With r²SCAN, we obtain for Pt₃Cu₄Zn intermetallic (Immm) a unit-cell volume of 211.2 Å³ and a number of formula units Z of 2.
Calculations on NiPd2 (I4/mmm) with r²SCAN yield a unit-cell volume (6 atoms) of 81.72 Å³.
With r2SCAN+rVV10, we obtain for Tl₃Bi₂CrTe₆ (thallium bismuth chromium telluride) (C2/m) a unit-cell volume of 782.2 Å³, a number of formula units Z of 2 and a volume per atom of 32.59 Å³.
Calculations on LaScGa2 (P4/mmm) with GGA-PBEsol yield a unit-cell volume of 86.50 Å³, a number of formula units Z of 1 and a volume per atom of 21.62 Å³.
Calculations on Ca₆PdSb₂Au₃ (Immm) with GGA-PBEsol yield a unit-cell volume of 579.9 Å³ and a number of atoms in the cell of 24.
Calculations on magnesium metastannate (Cmcm) with rigid-ion Morse (force field) yield a unit-cell volume (20 atoms) of 219.8 Å³ and a volume per atom of 10.99 Å³.
Calculations on Si₃HfO₈ (Pmmm) with GGA-PBEsol yield a unit-cell volume (Z = 1) of 110.7 Å³.
With GGA-PBEsol, we obtain for Li₃TeF (Pm-3m) a unit-cell volume of 72.32 Å³ and a number of atoms in the cell of 5.
With GGA-PBEsol, we obtain for ZrMoN2 (P-6m2) a unit-cell volume of 42.86 Å³ and a number of atoms in the cell of 4.
Calculations on IrAuZn intermetallic (P4/nmm) with r²SCAN yield a unit-cell volume of 90.66 Å³, a number of atoms in the cell of 6 and a volume per atom of 15.11 Å³.
Calculations on Cs₂CdGeTe₄ (C2) with r2SCAN+rVV10 yield a unit-cell volume (Z = 2) of 654.7 Å³ and a volume per atom of 40.92 Å³.
With r2SCAN+rVV10, we obtain for Mg₂HgSe₃ (magnesium mercury selenide) (P-4m2) a unit-cell volume of 324.0 Å³ and a number of formula units Z of 2.
Calculations on Y₆As₂Sb₃Bi (C2/m) with GGA-PBEsol yield a unit-cell volume (24 atoms) of 653.4 Å³.
With TPSS, we obtain for AlNb₂W₃ intermetallic (P4/mmm) a unit-cell volume (Z = 1) of 98.06 Å³ and a volume per atom of 16.34 Å³.
Calculations on Pb₃HgSeTe₃ (Amm2) with r²SCAN yield a unit-cell volume (16 atoms) of 539.8 Å³.
Calculations on ThOs₂P₂ (thorium osmium phosphide) (P3₂21) with r²SCAN yield a unit-cell volume (15 atoms) of 270.5 Å³ and a volume per atom of 18.03 Å³.
Calculations on Au₂RuMoO₆ (gold ruthenium molybdenum oxide) (C2) with r²SCAN yield a unit-cell volume of 297.2 Å³ and a number of atoms in the cell of 20.
With GFN1-xTB (tight binding), we obtain for InGa3N4 (P3m1) a unit-cell volume of 111.4 Å³ and a number of formula units Z of 1.
With r²SCAN, we obtain for PbLu₂F₈ (lead lutetium fluoride) (C2/m) a unit-cell volume of 284.7 Å³ and a number of formula units Z of 2.
With MACE-MPA-0 (machine-learned potential), we obtain for TiSi₂O₆ (C2) a unit-cell volume (18 atoms) of 274.0 Å³.
With r²SCAN, we obtain for LiMgMn₂GeAs (P4/nmm) a unit-cell volume (Z = 2) of 214.0 Å³.
With rev-vdW-DF2, we obtain for LiBiO2 (P21/m) a unit-cell volume (Z = 2) of 117.7 Å³.
With r²SCAN, we obtain for Ruddlesden-Popper SrSm₂Al₂O₇ a unit-cell volume (24 atoms) of 274.3 Å³.
Calculations on ScNi (Pnma) with r²SCAN yield a unit-cell volume (Z = 4) of 130.4 Å³ and a volume per atom of 16.30 Å³.
Calculations on Sc₂Rh₅GaB₂ (scandium rhodium gallium boride) (P4/mbm) with r²SCAN yield a unit-cell volume of 262.2 Å³ and a number of formula units Z of 2.
Calculations on W₂Mo₂GeSi₇ (P4mm) with PET-OMat-S (machine-learned potential) yield a unit-cell volume of 166.0 Å³, a number of formula units Z of 1 and a volume per atom of 13.83 Å³.
Calculations on La₇Lu intermetallic (Fm-3m) with r²SCAN yield a unit-cell volume of 1148 Å³ and a number of atoms in the cell of 32.
With r²SCAN, we obtain for Y₂Mg₂Co intermetallic (C2/c) a unit-cell volume of 484.0 Å³ and a number of formula units Z of 4.
With r²SCAN, we obtain for CePu2O6 (P-3m1) a unit-cell volume (Z = 1) of 119.1 Å³.
Calculations on ScAuGe (F-43m) with SCAN yield a unit-cell volume (12 atoms) of 236.5 Å³.
With PET-OMAD-S (machine-learned potential), we obtain for SrPbSe₂ (strontium lead selenide) (R-3m) a unit-cell volume (hexagonal axes) of 352.1 Å³ and a number of atoms in the cell of 12.
Calculations on GeAsTe₃ (P-31m) with r2SCAN+rVV10 yield a unit-cell volume (Z = 2) of 304.6 Å³ and a volume per atom of 30.46 Å³.